Calculated properties

ordered Cd0.5Zn0.5Te [Cm, #8] by r2SCAN and r2SCAN+rVV10 => largest linear electro-optic coefficient 4.95 pm/V, maximum n³r 104 pm/V, maximum electro-optic figure of merit n³r/ε (ε along the field) 9.86 pm/V